Computed values

Ca3ZnAl3Ge2 [No. 189] | DFT-r2SCAN | width of the hyperbolic frequency range: 0.00 eV | mean ε2 over 800–2500 nm (interband only, no Drude term): 24